First-principles data

[r²SCAN with HSE06 band edges] Ca₅ZnO₆ in C2/m, nitrogen substituting for oxygen, 8j, frac. coords. 0.24 0.34 0.75 (remark: further charges may be stable): (-1/0) level relative to the valence band maximum = 2.20 eV, (-1/0) level's depth below the conduction band minimum = 2.94 eV
[DFT-r2SCAN] gadolinium pyrogermanate (Gd₂Ge₂O₇) in P-1: elastic modulus c11 = 209 GPa, elastic modulus c12 = 73.3 GPa, elastic modulus c13 = 92.6 GPa, elastic modulus c22 = 223 GPa, elastic modulus c23 = 67.9 GPa, elastic modulus c33 = 201 GPa
[DFT-r2SCAN] TiNi₄Zn in F-43m: volume-normalised absorption cross-section of a small spherical particle in water over 400–700 nm = 14 μm²/μm³, volume-normalised absorption cross-section of a small spherical particle in water over 700–1350 nm = 3.5 μm²/μm³
[DFT-HSE06] diamond (carbon), carbon-aluminum pair (Cᵢ–Al_C) (remark: the host may rearrange around Al_C–C_i(-3)): E_b (> 0 is attractive) for Al_C⁻¹ + Cᵢ⁻² ⇌ (Al_C–Cᵢ)⁻³ = 2.26 eV
[DFT-r2SCAN] La₆NiAg₂ in P2₁/c: partial DOS of La 5d states at E_F per eV and La atom = 1.27, partial DOS of La 4f states at E_F per eV and La atom = 0.12, partial DOS of Ni 3d states at E_F per eV and Ni atom = 0.23, partial DOS of Ag 4d states at E_F per eV and Ag atom = 0.052
[r²SCAN+rVV10] RbCaErBr₆ in P-31c: V/N = 36.9 Å³ per atom
[HSE06+D3] zinc-blende gallium antimonide: formation energy per atom = -0.19 eV/atom; vs measured: formation enthalpy -41.7 kJ/mol, or -0.216 eV/atom (ZnS type, 298 K)
[HSEsol] La₄RhLi₃ in Pmm2, with the lattice vectors of La₄RhCu₃: calculated bandgap energy = 0.00 eV
[DFT-PBEsol] Al₃P₂As in Cm: formation energy per atom = -0.53 eV/atom
[DFT-r2SCAN] Zr4Sb2O11 in Cc, no spin: mass density = 5.92 g/cm^3, E_coh = 6.49 eV/atom
[DFT-r2SCAN] TaPd₂Cu in I4/mmm: d_NN(Pd–Pd) = 2.73 Å, Ta–Cu nearest-neighbor distance = 2.73 Å
[HLE16] CaMg₅N₄ in C2: mean clamped-ion dielectric constant = 5.369, directionally averaged long-wavelength refractive index = 2.317
[r²SCAN+rVV10 shifted to the HSE06 gap] C₁₂H₁₈AgN₅O₃S in Pmn2₁: RI (long-wavelength limit) = 1.73, ε_inf = 2.99, real part of the complex refractive index at 589 nm = 1.76, optical anisotropy Δn in the long-wavelength limit = 0.126, birefringence at 589 nm = 0.148, V-number = 29
[r²SCAN+rVV10] TlCl₂ in I4₁/a: electron effective mass m_n* (density of states) = 3.3 m_e, 300 K effective density of conduction-band states N_C = 1.5e+20 cm⁻³, energy of the next conduction band above the lowest one = 0.30 eV, effective mass of holes = 6.2 m_e, m_dh* = 9.4 m_e, effective DOS N_v (T = 300 K) = 7.3e+20 cm⁻³
[DFT-HSE06] C₁₂H₁₀Cl₂N₂Zn in P-1: calculated bandgap energy = 3.15 eV
[DFT-r2SCAN] Y6Ru5Ga in Immm: shear modulus G = 51.6 GPa, modulus of elasticity = 134 GPa, Poisson's ratio σ = 0.30, mass density = 7.66 g/cm^3, bulk modulus (K) = 110 GPa, Ranganathan–Ostoja-Starzewski anisotropy index = 0.07
[r²SCAN+U+rVV10] TiIBr₂ in Amm2: electric field gradient V_zz at Ti = -8.71 ×10²¹ V/m², Ti quadrupolar asymmetry parameter η_Q = 0.18, unsigned quadrupole coupling constant (QCC) of Ti = 52.0 MHz, highest pure quadrupole resonance frequency of titanium = 11.1 MHz, electric field gradient V_zz at I = -24.9 ×10²¹ V/m², I quadrupolar asymmetry parameter η_Q = 0.60
[r²SCAN+rVV10] KTl₂TbBr₆ in R3: occupation n_4p per Br atom = 5.4, centre of gravity of the occupied Br 4p states with respect to the top of the valence band = -1.34 eV
[r²SCAN+U] CuFe2V3O12 in P-1: V–O nearest-neighbor distance = 1.58 Å, Cu–O nearest-neighbor distance = 1.79 Å, Fe–O nearest-neighbor distance = 1.88 Å
[DFT-r2SCAN] aluminum arsenate (AlAsO₄) in I-4: calculated minimum direct band gap = 5.266 eV
[r²SCAN+U] MgMnTeO₆ in P312, temp. 600 K: 3rd-order/2nd-order force ratio in percent for thermal displacements with classical statistics = 18, four-phonon percentage of the total scattering rate of heat-carrying phonons = 9, coherence contribution to lattice thermal conductivity in percent = 6
[DFT-r2SCAN] Y₄Rh₃Ga₁₆ in P4/mmm: unscreened plasma frequency = 2.72 eV, rms Fermi velocity ⟨v_F²⟩^(1/2) = 5.72 ×10⁵ m/s, ρλ = 39.8 ×10⁻¹⁶ Ω m², lowest Drude plasma frequency = 1.87 eV, maximum plasma energy ħω_p = 3.05 eV, figure of merit ρλ along the optimal transport axis = 32.6 ×10⁻¹⁶ Ω m²
[r²SCAN with spin–orbit coupling] Ba2LaInO5 in Cmc21, electrons: thermoelectric power at 900 K and a carrier density of 1e+18 cm⁻³ = -533 μV/K, thermoelectric power at 900 K and a carrier density of 1e+19 cm⁻³ = -336 μV/K, thermoelectric power at 900 K and a carrier density of 1e+20 cm⁻³ = -155 μV/K
[DFT-r2SCAN] ScAlCO in P6₃mc: hole Fröhlich mass = 0.92 m_e, electron Fröhlich mass = 0.81 m_e
[r²SCAN with spin–orbit coupling] Zn₂PdO₄ in Imma (remark: The undoped crystal's own electrons and holes change the coefficient by 10 μV/K or more up to 10¹⁸ per cm³ at 300 K, up to 10²⁰ at 600 K and up to 10²⁰ at 900 K, and the second set's often at heavier doping and lower temperature too. Those values, of which some even have their sign reversed, hang on the gap, and on giving electrons and holes the same relaxation time. r2SCAN usually makes a gap too narrow. HSE06 gives these bands a gap of 1.53 eV): relaxation-time-normalized electrical conductivity of the undoped crystal at 300 K = 0.014 ×10¹⁸ per Ω m s, relaxation-time-normalized electrical conductivity of the undoped crystal at 600 K = 0.52 ×10¹⁸ per Ω m s, relaxation-time-normalized electrical conductivity of the undoped crystal at 900 K = 2.3 ×10¹⁸ per Ω m s
[DFT-r2SCAN] RuPd₃ in Pm-3m: mass density = 11.98 g/cm^3, nearest-neighbor distance averaged over all atoms = 2.741 Å, a = 3.877 Å, mean distance d_avg of the 12 nearest atoms from the Ru site = 2.741 Å
[r²SCAN+rVV10] Rb₃Sc₂TiTe₆ in C2/m: electric field gradient V_zz at Sc = -0.179 ×10²¹ V/m², Sc quadrupolar asymmetry parameter η_Q = 0.69, unsigned quadrupole coupling constant (QCC) of Sc = 0.951 MHz, highest pure quadrupole resonance frequency of scandium = 0.193 MHz, electric field gradient V_zz at Ti = 7.20 ×10²¹ V/m², Ti quadrupolar asymmetry parameter η_Q = 0.29
[r²SCAN+rVV10] C14H10Cl2O2 in P-1: valence-band hole effective mass at an angle of 10° to a = 3.0 m_e, hole mass m_h at 15 degrees from [111] = 8.9 m_e, hole mass m_h at 12 degrees from [01−1] = 46 m_e
[DFT-r2SCAN] GaAl₃O₆ in P-1: linear thermal expansion coefficient α_a at 300 K = 5.1 ×10⁻⁶ K⁻¹, coefficient of linear thermal expansion (CLTE) parallel to b at 300 K = 6.0 ×10⁻⁶ K⁻¹, α_c(300 K) = 3.2 ×10⁻⁶ K⁻¹
[vdW-DF-C09] strontium pyrophosphate (Sr₂P₂O₇) in C2/m, (110)-oriented surface, 5.7 Å slab: calculated bandgap energy = 3.94 eV
[r²SCAN+rVV10 with HSE06 band edges] LaOCl (001)/VFeSb (100) interface: valence band offset E_v(LaOCl) − E_v(VFeSb) = -3.62 eV, conduction band offset E_c(LaOCl) − E_c(VFeSb) = 0.54 eV
[DFT-r2SCAN] Cu₂Mg₇O₉ in P-1, temp. 600 K: median MFP of heat-carrying phonons = 17 nm, median phonon group velocity (heat-carrying modes) = 4.6 km/s, median lifetime of heat-carrying phonons = 3.3 ps